DFT results

At the HSE06, intrinsic part, bands filled at 300 K level, B2 LuRh shows an intrinsic spin Hall conductivity calculated with HSE06 of 698 ħ/e S/cm and a HSE06 spin Hall conductivity with spin polarization parallel to the spin current of 0 ħ/e S/cm.